Simulation summary

Sc4IrAl in F-43m by DFT (r2SCAN) -> cohesive energy with spin-orbit coupling 4.95 eV/atom
La5Ru3Al2 in I213 by DFT (r2SCAN) -> mean on site force constant (La) 75 N/m, mean on site force constant (Ru) 62 N/m, mean on site force constant (Al) 98 N/m
TcSeS in F-43m by DFT (r2SCAN) -> distance to the next valence band 0.00 eV
Sc4Pt5 in P63/mcm by DFT (r2SCAN) -> permittivity at 633 nm (ε1) -4.4, permittivity at 633 nm (ε2) 21
Pb2ZrTiO6 in P4mm by DFT (r2SCAN) -> field gradient Vzz (Pb) -5.71 ×10²¹ V/m², field gradient's asymmetry (Pb) 0.59, field gradient Vzz (Zr) 1.38 ×10²¹ V/m², field gradient's asymmetry (Zr) 0.00, quadrupole coupling size (Zr) 5.89 MHz, highest NQR line (Zr) 1.77 MHz
TlIr2F11 in Ibam by DFT (r2SCAN) -> site moments (Ir) 0.87 μB
Na2SrCd2 in I4/mmm, point defect Vac_Na⁰, Na-rich regime by DFT (r2SCAN) -> unrelaxed formation energy 0.69 eV
P-3m1 PtSe2(0001) grown on Fm-3m BaO(100) by r2SCAN+rVV10 (remark: this method failed a lab check: work of separation) -> work of separation 0.45 J/m²
P4/nmm CaHBr(001) on I-42d CuInS2(110) by r2SCAN+rVV10 with HSE06 band edges -> valence offset (film less substrate) -1.99 eV, conduction offset (film less substrate) 1.97 eV
4H-silicon carbide, S_C-H_i associate by hybrid DFT (HSE06) (remark: S_C–H_i(+3) is lower with its parts further apart) -> transition level above valence band (+3/+1) 0.54 eV, transition level below conduction band (+3/+1) 2.60 eV
antimony phosphide (SbP) in R3m by r2SCAN+D3(BJ) -> lattice constant a 3.921 Å, lattice constant c 10.38 Å, density 5.506 g/cm³, mean distance to the nearest neighbour 2.626 Å, mean spacing of the layers 3.459 Å
F-43m GaN(100) on Fm-3m PbPo(100) by r2SCAN+rVV10 with HSE06 band edges -> conduction offset (film less substrate) 0.93 eV
BeCdHgSe3 in P3m1 by PET-OMat-S (machine-learned potential) -> lowest optical phonon at the zone centre (negative if imaginary) 26.62 cm⁻¹
AcMgHgH in P4/nmm by DFT (r2SCAN) -> plasma frequency 4.63 eV, rms Fermi velocity 6.19 ×10⁵ m/s, resistivity times mean free path 14.6 ×10⁻¹⁶ Ω m², lowest plasma frequency 2.88 eV, highest plasma frequency 5.29 eV, resistivity times mean free path along best axis 11.1 ×10⁻¹⁶ Ω m²
Ra2CaWO6 in Fm-3m by r2SCAN+U -> density 8.33 g/cm³, energy above competing phases -85 meV/atom
Al2SSe2 in Imm2 by PBEsol+D4 -> energy of formation -0.9 eV/atom
Sc2GaBi in Cmcm by DFT (r2SCAN) -> absorption of a small sphere in water (400 to 700 nm) 15 μm²/μm³, absorption of a small sphere in water (700 to 1350 nm) 5.1 μm²/μm³
Zr8NS2 in C2/m by DFT (r2SCAN) -> volume 19 Å³/atom
WMoPtAl in F-43m, on the lattice of WMoNiAl by DFT (PBEsol) -> lowest optical phonon at the zone centre (negative if imaginary) 158.7 cm⁻¹
KGeP in R3m by PET-OMat-S (machine-learned potential) -> shear modulus (Hill average) 22.98 GPa, Young's modulus (Hill average) 56.03 GPa, elastic constant C11 73.22 GPa, elastic constant C12 16.49 GPa, elastic constant C13 13.72 GPa, elastic constant C33 65.33 GPa
Sc2Ni2Sn in P4/mbm by DFT (r2SCAN) -> reflectance (450 nm) 54 %, reflectance (550 nm) 53 %, reflectance (633 nm) 57 %, reflectance (650 nm) 58 %
Mn3Ni12Zn in P4/mmm by DFT (r2SCAN) -> magnetisation 1.16 T, spin polarisation at Fermi level -49 %
ZnAgRhH6 in F-43m by HSE06+BSE -> energy of the lowest bright exciton 2.882 eV, refractive index at 589 nm with excitons 2.920
CdZnO2 in Pmn21 by DFT (r2SCAN) -> mean on site force constant (Cd) 152 N/m, mean on site force constant (Zn) 163 N/m, mean on site force constant (O) 176 N/m
Cu2HgGeSeS3 in Cm, (110) surface, ending in half a plane of Hg over Se, from the bulk band edges by DFT (r2SCAN) -> surface electron affinity 4.6 eV
MgPdSi2 in P21/m by DFT (r2SCAN) -> energy of formation -0.3 eV/atom
Ga4Al3As7 in R3, at 4 GPa by hybrid DFT (HSE06) -> lattice constant a 10.45 Å, lattice constant c 9.676 Å, density 4.813 g/cm³, mean distance to the nearest neighbour 2.418 Å, shortest distance from Al to its first shell of neighbours 2.417 Å, longest distance from Al to its first shell of neighbours 2.418 Å
Ba3Sb2S7 in C2/c by r2SCAN+rVV10 -> distance to the next valence band 0.00 eV
BaGe2As2 in P42mc, electrons by r2SCAN with spin–orbit coupling (remark: The undoped crystal's own electrons and holes change the coefficient by 10 μV/K or more up to 10¹⁸ per cm³ at 600 K and up to 10¹⁹ at 900 K, and the second set's often at heavier doping and lower temperature too. Those values hang on the gap, and on giving electrons and holes the same relaxation time. r2SCAN usually makes a gap too narrow. HSE06 gives these bands a gap of 0.69 eV) -> highest power factor over relaxation time (with a coefficient of at least 100 microvolt per K, 300 K) 10 ×10¹⁰ W/(m K² s)
TaNb2In in Cmmm by DFT (r2SCAN) -> field gradient Vzz (Ta) -6.04 ×10²¹ V/m², field gradient's asymmetry (Ta) 0.04, quadrupole coupling size (Ta) 463 MHz, highest NQR line (Ta) 99.2 MHz, field gradient Vzz (Nb) -4.92 ×10²¹ V/m², field gradient's asymmetry (Nb) 0.70
NaBaH in P4/nmm by r2SCAN+rVV10 -> field gradient Vzz (Na) -0.12 ×10²¹ V/m², field gradient's asymmetry (Na) 0.00, quadrupole coupling size (Na) 0.306 MHz, highest NQR line (Na) 0.153 MHz, field gradient Vzz (Ba) 1.19 ×10²¹ V/m², field gradient's asymmetry (Ba) 0.00
AuInS2 in Ibam by r2SCAN+rVV10 -> mean Bader charge (Au) 0.11 e, mean Bader charge (In) 1.33 e, mean Bader charge (S) -0.72 e